Simulation summary

crystal	space group	functional	remark	ΔE$_{mix}$ vs. Pm-3m PtAl and Pm-3m PtGa [meV/atom]
Pt$_2$AlGa	#123	vdW-DF3-opt2	doubtful: the cell and its end members may not have kept one structure	16.46